DFT results

Q: What does r2SCAN+rVV10 give for Bi₂Cu₂ScO₄Se₂ [No. 139]?
A: The abs(C_Q) for Cu is 9.06 MHz, the highest nuclear quadrupole resonance frequency of copper is 4.53 MHz, the zz component of the Sc electric-field-gradient tensor in its principal axis system is 0.18 ×10²¹ V/m², the asymmetry parameter of the electric field gradient at Sc is 0.00, the abs(C_Q) for Sc is 0.982 MHz and the highest nuclear quadrupole resonance frequency of scandium is 0.210 MHz.

Q: What does r2SCAN+U give for Ca₂TiVO₆ [No. 12]?
A: The abs(C_Q) for Ti is 17.2 MHz, the highest nuclear quadrupole resonance frequency of titanium is 3.65 MHz, the zz component of the V electric-field-gradient tensor in its principal axis system is 5.58 ×10²¹ V/m², the asymmetry parameter of the electric field gradient at V is 0.08, the abs(C_Q) for V is 7.01 MHz and the highest nuclear quadrupole resonance frequency of vanadium is 1.50 MHz.

Task: estimate the r²SCAN result for Zr₂O [No. 136].
Answer: abs(C_Q) for O 1.31 MHz and highest nuclear quadrupole resonance frequency of oxygen 0.384 MHz

Task: estimate the r²SCAN result for CuAsP [No. 14].
Answer: abs(C_Q) for As 173 MHz, highest nuclear quadrupole resonance frequency of arsenic 92.4 MHz, zz component of the P electric-field-gradient tensor in its principal axis system -7.89 ×10²¹ V/m² and asymmetry parameter of the electric field gradient at P 0.19

Q: What does r2SCAN+rVV10 give for CsBiBeTe₃ [No. 11]?
A: The abs(C_Q) for Bi is 41.0 MHz, the highest nuclear quadrupole resonance frequency of bismuth is 6.76 MHz, the zz component of the Be electric-field-gradient tensor in its principal axis system is -0.158 ×10²¹ V/m², the asymmetry parameter of the electric field gradient at Be is 0.45, the abs(C_Q) for Be is 0.202 MHz and the highest nuclear quadrupole resonance frequency of beryllium is 0.104 MHz.

Task: estimate the r²SCAN result for Sc2SbSe [R-3m].
Answer: abs(C_Q) for Sb 6.57 MHz, highest nuclear quadrupole resonance frequency of antimony 1.97 MHz, zz component of the Se electric-field-gradient tensor in its principal axis system -2.57 ×10²¹ V/m² and asymmetry parameter of the electric field gradient at Se 0.00

Q: What does r²SCAN give for Ca₂Ir₄CuGe₃ [No. 115]?
A: The abs(C_Q) for Cu is 9.83 MHz and the highest nuclear quadrupole resonance frequency of copper is 4.92 MHz.

Q: What does r²SCAN give for ZrPt₄In [No. 63]?
A: The abs(C_Q) for In is 318 MHz and the highest nuclear quadrupole resonance frequency of indium is 52.9 MHz.

Q: What does r²SCAN give for Nb₄CuGaC₂ [No. 187]?
A: The abs(C_Q) for Ga is 58.8 MHz, the highest nuclear quadrupole resonance frequency of gallium is 29.4 MHz and the zz component of the C electric-field-gradient tensor in its principal axis system is -0.01 ×10²¹ V/m².

Q: What does r2SCAN+rVV10 give for BaZrSeS₂ [No. 123]?
A: The abs(C_Q) for S is 1.59 MHz and the highest nuclear quadrupole resonance frequency of sulfur is 0.869 MHz.

Q: What does r2SCAN+rVV10 give for NaSrInI4 [Imma]?
A: The abs(C_Q) for Sr is 30.2 MHz, the highest nuclear quadrupole resonance frequency of strontium is 4.90 MHz, the zz component of the In electric-field-gradient tensor in its principal axis system is 4.63 ×10²¹ V/m², the asymmetry parameter of the electric field gradient at In is 0.30, the abs(C_Q) for In is 86.5 MHz and the highest nuclear quadrupole resonance frequency of indium is 14.3 MHz.

Task: estimate the r²SCAN result for KYbS₂ [No. 166].
Answer: abs(C_Q) for S 2.79 MHz and highest nuclear quadrupole resonance frequency of sulfur 1.40 MHz

Task: estimate the r²SCAN result for HgCd(SeCN)₄ [No. 82].
Answer: abs(C_Q) for N 1.72 MHz, highest nuclear quadrupole resonance frequency of nitrogen 1.50 MHz, zz component of the Se electric-field-gradient tensor in its principal axis system 53.3 ×10²¹ V/m² and asymmetry parameter of the electric field gradient at Se 0.63

Q: What does r²SCAN give for Zr₆Ni₂N [No. 12]?
A: The abs(C_Q) for N is 0.183 MHz and the highest nuclear quadrupole resonance frequency of nitrogen is 0.172 MHz.

Q: What does r2SCAN+rVV10 give for Pb₂PoS [No. 166]?
A: The abs(C_Q) for S is 4.52 MHz and the highest nuclear quadrupole resonance frequency of sulfur is 2.26 MHz.

Q: What does r2SCAN+U give for MgMnAsO₆ [No. 163]?
A: The abs(C_Q) for Mn is 12.4 MHz, the highest nuclear quadrupole resonance frequency of manganese is 3.73 MHz, the zz component of the As electric-field-gradient tensor in its principal axis system is 1.76 ×10²¹ V/m², the asymmetry parameter of the electric field gradient at As is 0.00, the abs(C_Q) for As is 13.2 MHz and the highest nuclear quadrupole resonance frequency of arsenic is 6.61 MHz.